Calculated properties

melt-quenched amorphous Si42.86N57.14, Ru interstitial defect, average over sites by HSE06 (remark: this method failed its lab check in oxides; a learned potential made the glass) => U_eff = E(q+1) + E(q−1) − 2E(q) at q = +2 1.30 eV, U_eff = E(q+1) + E(q−1) − 2E(q) at q = +1 0.89 eV
amorphous SiO2, interstitial H, mean over sites by HSE06 (remark: this method failed its lab check; a learned potential made the glass; HSE06 spreads holes too much in silica) => U_eff = E(q+1) + E(q−1) − 2E(q) at q = 0 -1.14 eV